Within DFT-PBEsol, TiMoCo<sub>3</sub>Pt<sub>3</sub> [P-4m2] ((001) biaxial strain, ε = -1.5%) is found to have a strain component in the direction normal to (001) of 1.525 %. Within DFT-r2SCAN, Zr<sub>2</sub>CuAs<sub>4</sub> [P-4m2] ((001) biaxial strain, ε = -0.75%) is found to have a strain component in the direction normal to (001) of 1.004 %.